DFT results

With DFT (r2SCAN), we obtain for Hg2BaNa6 (P4/mmm) a reflectance (450 nm) of 80 %, a reflectance (550 nm) of 84 %, a reflectance (633 nm) of 88 % and a reflectance (650 nm) of 88 %.